Y5GeS4 in I4/m, no. 87 by r²SCAN+rVV10 (remark: 94% if the elements aren't told apart) => dominant facet family's share of the equilibrium crystal shape (ECS) area 60 %